Simulation summary

r2SCAN+U run on Ba₂VO(PO₄)₂ (C2/c), at 300 K finished: κ_L along a = 1.2 W/(m K), lattice contribution to the b-axis thermal conductivity = 0.80 W/(m K), lattice thermal conductivity along the c axis = 1.6 W/(m K)
r2SCAN run on Ca3Al3SbSi2O14 (P321), at 600 K finished: κ_L along a = 1.5 W/(m K), lattice contribution to the b-axis thermal conductivity = 1.5 W/(m K), lattice thermal conductivity along the c axis = 1.7 W/(m K)
r2SCAN+rVV10 run on ZnSiP (Cm), at 300 K finished: κ_L = 12 W/(m K), isotopically pure lattice thermal conductivity = 13 W/(m K), phonon thermal conductivity for a grain size of 100 nm = 8.8 W/(m K), thermal diffusivity of the lattice = 6.4 mm²/s, heat capacity at constant volume (C_v) = 1.90 MJ/(m³ K), heat-capacity-weighted mean anharmonic linewidth relative to frequency (%) = 1.2
r2SCAN run on perovskite strontium hafnium sulfide (Pnma), at 600 K finished: κ_L = 1.2 W/(m K), isotopically pure lattice thermal conductivity = 1.2 W/(m K), phonon thermal conductivity for a grain size of 100 nm = 1.0 W/(m K), thermal diffusivity of the lattice = 0.70 mm²/s, heat capacity at constant volume (C_v) = 1.74 MJ/(m³ K), heat-capacity-weighted mean anharmonic linewidth relative to frequency (%) = 6.4
r2SCAN+U run on CuFeAsO₆ (C2/c), at 300 K finished: κ_L along a = 15 W/(m K), lattice contribution to the b-axis thermal conductivity = 14 W/(m K), lattice thermal conductivity along the c axis = 7.2 W/(m K)
r2SCAN run on Sm₄Si₂O₇S₃ (I4₁/amd), at 600 K finished: κ_L along a = 1.1 W/(m K), lattice contribution to the b-axis thermal conductivity = 1.1 W/(m K), lattice thermal conductivity along the c axis = 0.85 W/(m K)
r2SCAN run on CuZnRhO₄ (Imma), at 300 K finished: κ_L = 23 W/(m K), isotopically pure lattice thermal conductivity = 24 W/(m K), phonon thermal conductivity for a grain size of 100 nm = 9.8 W/(m K), thermal diffusivity of the lattice = 7.7 mm²/s, heat capacity at constant volume (C_v) = 3.01 MJ/(m³ K), heat-capacity-weighted mean anharmonic linewidth relative to frequency (%) = 1.2
r2SCAN run on CaBe(PO₄)F (P2₁/c), at 600 K finished: κ_L = 2.4 W/(m K), isotopically pure lattice thermal conductivity = 2.4 W/(m K), phonon thermal conductivity for a grain size of 100 nm = 2.2 W/(m K), thermal diffusivity of the lattice = 0.74 mm²/s, heat capacity at constant volume (C_v) = 3.23 MJ/(m³ K), heat-capacity-weighted mean anharmonic linewidth relative to frequency (%) = 3.3
r2SCAN run on M'-lutetium orthotantalate, at 600 K finished: κ_L along a = 3.1 W/(m K), lattice contribution to the b-axis thermal conductivity = 1.8 W/(m K), lattice thermal conductivity along the c axis = 3.1 W/(m K)
r2SCAN+U run on Ba₄CoNbO₈ (Cmmm), at 600 K finished: κ_L = 2.2 W/(m K), isotopically pure lattice thermal conductivity = 2.2 W/(m K), phonon thermal conductivity for a grain size of 100 nm = 1.8 W/(m K), thermal diffusivity of the lattice = 0.89 mm²/s, heat capacity at constant volume (C_v) = 2.50 MJ/(m³ K), heat-capacity-weighted mean anharmonic linewidth relative to frequency (%) = 6.4
r2SCAN run on olivine-type dicalcium germanate, at 300 K finished: κ_L along a = 5.1 W/(m K), lattice contribution to the b-axis thermal conductivity = 8.0 W/(m K), lattice thermal conductivity along the c axis = 8.1 W/(m K) [observed: Ca2GeO4 (cunyite, Pnma): thermal conductivity = 0.03 W/(cm K) (298 K, Cr4+-doped laser crystal)]
r2SCAN+rVV10 run on SrSb2O4 (C2/m), at 300 K finished: κ_L along a = 1.1 W/(m K), lattice contribution to the b-axis thermal conductivity = 8.9 W/(m K), lattice thermal conductivity along the c axis = 2.1 W/(m K)
r2SCAN run on Cs₂Cd(SeO₃)₂ (R-3m), at 300 K finished: κ_L = 1.3 W/(m K), isotopically pure lattice thermal conductivity = 1.3 W/(m K), phonon thermal conductivity for a grain size of 100 nm = 1.1 W/(m K), thermal diffusivity of the lattice = 0.71 mm²/s, heat capacity at constant volume (C_v) = 1.81 MJ/(m³ K), heat-capacity-weighted mean anharmonic linewidth relative to frequency (%) = 4.7
r2SCAN run on sodium orthotitanate (P-1), at 300 K finished: κ_L = 3.7 W/(m K), isotopically pure lattice thermal conductivity = 3.7 W/(m K), phonon thermal conductivity for a grain size of 100 nm = 2.9 W/(m K), thermal diffusivity of the lattice = 1.5 mm²/s, heat capacity at constant volume (C_v) = 2.44 MJ/(m³ K), heat-capacity-weighted mean anharmonic linewidth relative to frequency (%) = 2.8
r2SCAN run on aluminum trifluoride (Cmcm), at 600 K finished: κ_L along a = 5.4 W/(m K), lattice contribution to the b-axis thermal conductivity = 4.9 W/(m K), lattice thermal conductivity along the c axis = 7.1 W/(m K)
r2SCAN run on La₃MnAlS₇ (P6₃), at 300 K finished: κ_L = 1.8 W/(m K), isotopically pure lattice thermal conductivity = 1.8 W/(m K), phonon thermal conductivity for a grain size of 100 nm = 1.2 W/(m K), thermal diffusivity of the lattice = 1.1 mm²/s, heat capacity at constant volume (C_v) = 1.64 MJ/(m³ K), heat-capacity-weighted mean anharmonic linewidth relative to frequency (%) = 2.4